Calculated properties

MgNi₈ [I4/mmm, No. 139] by SCAN+rVV10 => net moment 4.80 μB/formula unit
Co₂Ni₂SiGe [P6̄m2, No. 187] by PBEsol => net moment 0.50 μB/formula unit
Al2SiSe [I-42d] by r2SCAN => net moment 0.00 μB/formula unit
Fe₄Pd₄Ni [I4/mmm, No. 139] by HSE06 (remark: doubtful: the cells may be in different spin or electronic states, so their differences needn't come from the stated change; another spin order may be lower) => net moment 14.77 μB/formula unit
Cu₂SnGeO₆ [Pmm2, No. 25] by HSE06+D3(BJ) (remark: not the ground state) => net moment 2.0 μB/formula unit
ScVSi [P4/nmm, No. 129] by r2SCAN (remark: the magnetic order is undecided) => net moment 0.59 μB/formula unit
GaSiBr₃ [P2/m, No. 10] by r²SCAN+rVV10 => net moment 0.00 μB/formula unit
HfTa₁₀O₂₅ [P4̄m2, No. 115] by r2SCAN (remark: the magnetic order is undecided) => net moment 0.4 μB/formula unit
HfTa₃C₂ [P3m1, No. 156] by r2SCAN (remark: the magnetic order is undecided) => net moment 0.27 μB/formula unit
La₂SnTe₇ [Cmmm, No. 65] by vdW-DF-cx => net moment 0.00 μB/formula unit
MgMn2SSe2 [Imm2] by LDA (remark: not the ground state) => net moment 9.99 μB/formula unit
Cu₃PO₄ (copper(I) phosphate) [P3̄m1, No. 164] by r2SCAN => net moment 0.00 μB/formula unit
CaMn2Se3 [P-3m1] by PBE (remark: not the ground state) => net moment 9.84 μB/formula unit
thorite (thorium silicate) by r²SCAN0 => net moment 0.00 μB/formula unit
Ti₃AuO [Pm3̄m, No. 221] by r2SCAN => net moment 1.89 μB/formula unit
Li2Co3S4 [C2/c] by r2SCAN => net moment 0.00 μB/formula unit